DFT results

[r2SCAN meta-GGA] AuGaZr (P-6m2), (10-13) surface plane: γ_surf = 1.6 J/m^2